1. MgBeSi2N4 in Pc, monoclinic: PBE unit cell volume 154.6 Å³, number of atoms in the cell 16
2. YIr4Si2 in P42/mnm, tetragonal: r²SCAN unit cell volume (14 atoms) 219.0 Å³, volume per atom 15.64 Å³
3. SmDyAl2O6 in Pmn21: r²SCAN volume of the conventional unit cell (20 atoms) 206.0 Å³, volume per atom 10.30 Å³
4. Y2CuS in Cmcm, orthorhombic: r²SCAN conventional cell volume (Z = 4) 344.8 Å³
5. Ba3Ti4V2O15 in C2, monoclinic: PBE+U unit cell volume (48 atoms) 631.7 Å³, volume per atom 13.16 Å³
6. In4Te3S in Fmm2, orthorhombic: r²SCAN cell volume 1016 Å³, number of formula units Z 4, volume per atom 31.74 Å³
7. ordered GaPSe1.5Te1.5 in P2/m, monoclinic: HSE06+D3(BJ) cell volume (10 atoms) 220.1 Å³
8. Mg2WSe5 in P-1, triclinic: r²SCAN+rVV10 unit cell volume (Z = 10) 1795 Å³
9. Al3PS6 in R-3, rhombohedral: r²SCAN unit-cell volume (hexagonal axes, 30 atoms) 544.5 Å³, volume per atom 18.15 Å³
10. Ba2MnIrO6 in Fm-3m: r²SCAN+U unit cell volume (40 atoms) 543.6 Å³
11. gamma-Mg2SiO4: vdW-DF-C09 volume of the unit cell 534.4 Å³, number of atoms in the cell 56, volume per atom 9.544 Å³
12. ordered Hg0.5Cd0.5Te in P-4m2, tetragonal: r²SCAN+rVV10 volume of the unit cell 138.6 Å³, number of atoms in the cell 4, volume per atom 34.66 Å³
13. ZrWAl6 in C2/m, monoclinic: r²SCAN unit cell volume (16 atoms) 255.4 Å³
14. Cs2MnTeO6 in Imm2, orthorhombic: r²SCAN+U cell volume 749.2 Å³, number of formula units Z 4
15. Cu2CoI4 in P-42m, tetragonal: r²SCAN+U+rVV10 unit cell volume 210.4 Å³, number of atoms in the cell 7, volume per atom 30.06 Å³
16. LiCo2GaO4 in I-42m: HSE06 volume of the unit cell 182.1 Å³, number of formula units Z 2
17. ordered Ba0.5Sr0.5TiO3 in Imm2, orthorhombic: rigid-ion Morse (force field) (remark: doubtful) unit cell volume 249.2 Å³, number of atoms in the cell 20
18. Gd6Mg2Zn in P-62m, hexagonal: PBE unit-cell volume (9 atoms) 263.4 Å³
19. Rb2Hg in Fm-3m: PBE unit cell volume (Z = 4) 718.6 Å³
20. ordered NiSi0.125Ge0.875 in R3, rhombohedral: r²SCAN unit-cell volume (hexagonal axes, 48 atoms) 602.6 Å³
21. Ni5Be3GeSi in R3m, rhombohedral: r²SCAN unit-cell volume (hexagonal axes) 296.7 Å³, number of atoms in the cell 30
22. ordered Sn0.25Si0.75SbS in P1, triclinic: PET-OMat-S+D3(BJ) (machine-learned potential) unit cell volume (12 atoms) 315.1 Å³
23. TiVB4 in P6/mmm, hexagonal: rVV10 unit cell volume 49.50 Å³, number of formula units Z 1
24. Pb5C3Ge2 in P3m1, trigonal: r²SCAN unit cell volume 238.1 Å³, number of atoms in the cell 10